First-principles data

| crystal | symmetry | functional | result |
|---|---|---|---|
| Ba₂NpMoO₆ | #87 | r2SCAN+U | energy above hull 28 meV/atom; density 7.66 g/cm³ |
| ZnAl₄S₇ | #31 | r2SCAN+rVV10 | shear modulus 19.1 GPa; Young's modulus 46.9 GPa; Poisson ratio 0.23; density 2.29 g/cm³; hydrostatic bulk modulus 28.9 GPa; universal anisotropy index 0.84 |
| V₁₅Rh | #221 | DFT (r2SCAN) | mean Bader charge (V) 0.12 e; mean Bader charge (Rh) -1.84 e |
| Fe₃Co₅ | #107 | DFT (r2SCAN) | magnetisation 2.32 T; spin polarisation at Fermi level -62 % |